Task: estimate the HSE result for S in place of N at the interface of Pt(311) on GaN(10-10) (2.02×10¹⁴ per cm²) (remark: a lone dopant may differ; an idealized interface; the same calculation in r2SCAN failed its lab check on Si and Ge).
Answer: shift of the electron barrier (doped less clean) -0.59 eV

Task: estimate the HSE result for Te substituting for Si at the NiSi(001)/Si(001) interface (sheet concentration of 1.12×10¹⁴ atoms/cm²) (remark: a nearly equal site gives another shift; an idealized interface; the same calculation in r2SCAN failed its lab check).
Answer: shift of the electron barrier (doped less clean) -0.19 eV

Q: What does HSE give for N in place of Si at the interface of TiSi(111) on Si(001) (1.12×10¹⁴ per cm²) (remark: another sort of site lies lower; a coarse k-mesh; an idealized interface; the same calculation in r2SCAN failed its lab check)?
A: The shift of the electron barrier (doped less clean) is 0.07 eV.

Q: What does HSE give for Cl interstitial at the NiSi(212)/Si(001) interface (sheet concentration of 1.69×10¹⁴ atoms/cm²) (remark: another sort of site lies lower; an idealized interface; the same calculation in r2SCAN failed its lab check)?
A: The shift of the electron barrier (doped less clean) is -0.25 eV.

Task: estimate the r²SCAN result for (110)-oriented MoSi<sub>2</sub> contact on (111)-oriented silicon, with arsenic substituted for silicon at the interface (sheet concentration of 1.95×10¹⁴ atoms/cm²) (remark: an idealized interface; this method failed its lab check).
Answer: shift of the electron barrier (doped less clean) -0.15 eV